Pd3Sn2S2 (palladium tin sulfide) (space group R-3m) | r²SCAN | volume of the unit cell (hexagonal axes, Z = 3): 408.6 Å³ | volume per atom: 19.46 Å³